DFT results

Crystal	Space group	Theory	N(EF) [per eV per atom]
NiMnTe	F-43m	r2SCAN	0.035
YbUPo4	Imm2	r2SCAN+rVV10	0.91